First-principles data

formula  space group  functional  result
PtTl2Br2Cl4  I4/mmm  r2SCAN+rVV10  first moment of the normalized thallium partial phonon density of states 35 cm⁻¹; first moment of the normalized platinum partial phonon density of states 154 cm⁻¹; first moment of the normalized bromine partial phonon density of states 116 cm⁻¹; first moment of the normalized chlorine partial phonon density of states 182 cm⁻¹
L12 YPd3  Pm-3m  r²SCAN  first moment of the normalized yttrium partial phonon density of states 147 cm⁻¹; first moment of the normalized palladium partial phonon density of states 120 cm⁻¹
Sb4Te3  R-3m  r2SCAN+rVV10  first moment of the normalized antimony partial phonon density of states 95 cm⁻¹; first moment of the normalized tellurium partial phonon density of states 89 cm⁻¹
ScK2Si4O10F  I4/m  r²SCAN  first moment of the normalized potassium partial phonon density of states 126 cm⁻¹; first moment of the normalized scandium partial phonon density of states 307 cm⁻¹; first moment of the normalized silicon partial phonon density of states 602 cm⁻¹; first moment of the normalized oxygen partial phonon density of states 505 cm⁻¹; first moment of the normalized fluorine partial phonon density of states 271 cm⁻¹
K2Mg(SeO3)2  R-3m  r²SCAN  first moment of the normalized potassium partial phonon density of states 124 cm⁻¹; first moment of the normalized magnesium partial phonon density of states 296 cm⁻¹; first moment of the normalized selenium partial phonon density of states 264 cm⁻¹; first moment of the normalized oxygen partial phonon density of states 415 cm⁻¹
CrCuGeS4  Imma  r²SCAN  ⟨ω_ph⟩ 236 cm⁻¹; equivalent Debye temperature for the first phonon frequency moment 454 K; largest phonon band gap 0 cm⁻¹; zero-point energy (ZPE) 44.0 meV atom⁻¹; mass-specific isochoric heat capacity at 298 K 0.489 J/(g K)
Ca3GaAs3  Pnma  r²SCAN  first moment of the normalized calcium partial phonon density of states 168 cm⁻¹; first moment of the normalized gallium partial phonon density of states 155 cm⁻¹; first moment of the normalized arsenic partial phonon density of states 142 cm⁻¹
NaCl-type InAs  -  r²SCAN  first moment of the normalized indium partial phonon density of states 91 cm⁻¹; first moment of the normalized arsenic partial phonon density of states 109 cm⁻¹
Fe3Zr2Si  P63/mmc  r²SCAN  first moment of the normalized zirconium partial phonon density of states 167 cm⁻¹; first moment of the normalized iron partial phonon density of states 222 cm⁻¹; first moment of the normalized silicon partial phonon density of states 297 cm⁻¹
Ba2Ir3O9  I23  r²SCAN  ⟨ω_ph⟩ 343 cm⁻¹; equivalent Debye temperature for the first phonon frequency moment 658 K; largest phonon band gap 39 cm⁻¹; zero-point energy (ZPE) 63.8 meV atom⁻¹; mass-specific isochoric heat capacity at 298 K 0.271 J/(g K)
orthorhombic Ni2Si  -  r²SCAN  first moment of the normalized nickel partial phonon density of states 201 cm⁻¹; first moment of the normalized silicon partial phonon density of states 319 cm⁻¹
CrLa2O6  C2/c  r²SCAN  first moment of the normalized lanthanum partial phonon density of states 132 cm⁻¹; first moment of the normalized chromium partial phonon density of states 452 cm⁻¹; first moment of the normalized oxygen partial phonon density of states 399 cm⁻¹
Cu2K2GeS4  P2/c  r²SCAN  first moment of the normalized potassium partial phonon density of states 104 cm⁻¹; first moment of the normalized copper partial phonon density of states 96 cm⁻¹; first moment of the normalized germanium partial phonon density of states 203 cm⁻¹; first moment of the normalized sulfur partial phonon density of states 232 cm⁻¹
Cu2InF6  Pnnm  r²SCAN  first moment of the normalized copper partial phonon density of states 158 cm⁻¹; first moment of the normalized indium partial phonon density of states 170 cm⁻¹; first moment of the normalized fluorine partial phonon density of states 263 cm⁻¹
Sr2MgB2O6  C2/m  r²SCAN  first moment of the normalized strontium partial phonon density of states 141 cm⁻¹; first moment of the normalized magnesium partial phonon density of states 323 cm⁻¹; first moment of the normalized boron partial phonon density of states 906 cm⁻¹; first moment of the normalized oxygen partial phonon density of states 474 cm⁻¹
CoBiSbO6  P42nm  r2SCAN+U  first moment of the normalized bismuth partial phonon density of states 156 cm⁻¹; first moment of the normalized cobalt partial phonon density of states 213 cm⁻¹; first moment of the normalized antimony partial phonon density of states 230 cm⁻¹; first moment of the normalized oxygen partial phonon density of states 435 cm⁻¹
α-WB  I41/amd  r²SCAN  first moment of the normalized tungsten partial phonon density of states 162 cm⁻¹; first moment of the normalized boron partial phonon density of states 576 cm⁻¹
Zr5Ge4  P41212  r²SCAN  first moment of the normalized zirconium partial phonon density of states 169 cm⁻¹; first moment of the normalized germanium partial phonon density of states 179 cm⁻¹
In2Ag2GeO6  C2/m  r²SCAN  first moment of the normalized silver partial phonon density of states 105 cm⁻¹; first moment of the normalized indium partial phonon density of states 174 cm⁻¹; first moment of the normalized germanium partial phonon density of states 266 cm⁻¹; first moment of the normalized oxygen partial phonon density of states 457 cm⁻¹
IrVO5  C2/c  r²SCAN  ⟨ω_ph⟩ 409 cm⁻¹; equivalent Debye temperature for the first phonon frequency moment 784 K; largest phonon band gap 202 cm⁻¹; zero-point energy (ZPE) 76.0 meV atom⁻¹; mass-specific isochoric heat capacity at 298 K 0.387 J/(g K)
TlCs5Cl6  C2/m  r2SCAN+rVV10  first moment of the normalized cesium partial phonon density of states 56 cm⁻¹; first moment of the normalized thallium partial phonon density of states 38 cm⁻¹; first moment of the normalized chlorine partial phonon density of states 108 cm⁻¹
Cu8O7  Cm  r²SCAN  first moment of the normalized copper partial phonon density of states 193 cm⁻¹; first moment of the normalized oxygen partial phonon density of states 449 cm⁻¹
SrP2S6  C2/c  r2SCAN+rVV10  first moment of the normalized strontium partial phonon density of states 88 cm⁻¹; first moment of the normalized phosphorus partial phonon density of states 399 cm⁻¹; first moment of the normalized sulfur partial phonon density of states 238 cm⁻¹
α-CdP2  -  r²SCAN  first moment of the normalized cadmium partial phonon density of states 100 cm⁻¹; first moment of the normalized phosphorus partial phonon density of states 302 cm⁻¹
Zn4Pt4La3  Immm  r²SCAN  first moment of the normalized lanthanum partial phonon density of states 96 cm⁻¹; first moment of the normalized platinum partial phonon density of states 81 cm⁻¹; first moment of the normalized zinc partial phonon density of states 139 cm⁻¹
In2La  Imma  r²SCAN  first moment of the normalized lanthanum partial phonon density of states 91 cm⁻¹; first moment of the normalized indium partial phonon density of states 97 cm⁻¹
Hf3NiPd3As4  Pm  r²SCAN  first moment of the normalized hafnium partial phonon density of states 116 cm⁻¹; first moment of the normalized nickel partial phonon density of states 155 cm⁻¹; first moment of the normalized palladium partial phonon density of states 126 cm⁻¹; first moment of the normalized arsenic partial phonon density of states 188 cm⁻¹
RbInS2  I4/mcm  r2SCAN+rVV10  first moment of the normalized rubidium partial phonon density of states 84 cm⁻¹; first moment of the normalized indium partial phonon density of states 126 cm⁻¹; first moment of the normalized sulfur partial phonon density of states 223 cm⁻¹
Cr2ZrO8  Pmn21  r²SCAN  first moment of the normalized chromium partial phonon density of states 452 cm⁻¹; first moment of the normalized zirconium partial phonon density of states 205 cm⁻¹; first moment of the normalized oxygen partial phonon density of states 422 cm⁻¹
AgIrAsO6  P-31c  r²SCAN  ⟨ω_ph⟩ 366 cm⁻¹; equivalent Debye temperature for the first phonon frequency moment 701 K; largest phonon band gap 55 cm⁻¹; zero-point energy (ZPE) 68.0 meV atom⁻¹; mass-specific isochoric heat capacity at 298 K 0.358 J/(g K)
HfMn2Te4  C2/m  r2SCAN+rVV10  ⟨ω_ph⟩ 111 cm⁻¹; equivalent Debye temperature for the first phonon frequency moment 212 K; largest phonon band gap 0 cm⁻¹; zero-point energy (ZPE) 20.6 meV atom⁻¹; mass-specific isochoric heat capacity at 298 K 0.213 J/(g K)
GeSe2  Fdd2  r2SCAN+rVV10  first moment of the normalized germanium partial phonon density of states 203 cm⁻¹; first moment of the normalized selenium partial phonon density of states 138 cm⁻¹